* CuY<sub>3</sub>GeS<sub>7</sub> [P6<sub>3</sub>, no. 173], antimony incorporated on the germanium sublattice (SbGe): r²SCAN with HSE06 band edges ZPL for capture of a valence-band hole (initial charge state 0) 1.59 eV, Franck-Condon shift d<sub>FC</sub> for capture of a hole by a center of charge 0 0.50 eV, mean phonon energy E<sub>ph</sub> for capture of a hole by the 0 charge state 31 meV, lower bound on the electron–phonon coupling strength (Huang–Rhys S) for hole capture at defect charge 0 15.7, classical hole capture barrier (q = 0) 0.60 eV, luminescence band maximum for radiative capture of a hole by the defect with charge 0 1.09 eV
* As<sub>2</sub>Se<sub>3</sub> (diarsenic triselenide) [C2/m, no. 12], selenium-on-arsenic antisite (SeAs), 4i Wyckoff site with reduced coordinates (0.12, 0, 0.43): HSE06 zero-phonon energy for electron capture at a centre of charge +1 0.56 eV, Franck-Condon shift d<sub>FC</sub> for capture of an electron by a center of charge +1 0.62 eV, ⟨ħω⟩ (e⁻ capture, initial q = +1) 12 meV, lower bound on the Huang–Rhys factor S for electron capture in charge state +1 52.0, classical barrier for electron capture by multiphonon emission at a center of charge +1 0.00 eV
* CuZn2AlS4 [I-42m], Mg on Al's site: r²SCAN with HSE06 band edges (remark: further charges may be stable) zero-phonon energy for electron capture at a centre of charge 0 2.56 eV, Franck-Condon shift d<sub>FC</sub> for capture of an electron by a center of charge 0 0.14 eV, E<sub>em</sub> (radiative e⁻ capture, initial charge 0) 2.42 eV, free-to-bound emission linewidth at room temperature (electron capture in charge state 0) 0.20 eV
* Li<sub>2</sub>CaGeO<sub>4</sub> (lithium calcium germanate) [I-42m, no. 121], sodium incorporated on the calcium sublattice (NaCa): r²SCAN with HSE06 band edges (remark: further charges may be stable) zero-phonon energy for electron capture at a centre of charge 0 4.95 eV, Franck-Condon shift d<sub>FC</sub> for capture of an electron by a center of charge 0 1.19 eV, ⟨ħω⟩ (e⁻ capture, initial q = 0) 61 meV, lower bound on the Huang–Rhys factor S for electron capture in charge state 0 19.7, classical barrier for electron capture by multiphonon emission at a center of charge 0 2.97 eV, E<sub>em</sub> (radiative e⁻ capture, initial charge 0) 3.76 eV